DFT results

- Sr2NI in R-3m: r2SCAN+rVV10 average phonon frequency of the Sr atoms 125 cm⁻¹, average phonon frequency of the N atoms 300 cm⁻¹, average phonon frequency of the I atoms 83 cm⁻¹
- HgAsP in R3m: r2SCAN+rVV10 average phonon frequency of the Hg atoms 28 cm⁻¹, average phonon frequency of the As atoms 163 cm⁻¹, average phonon frequency of the P atoms 280 cm⁻¹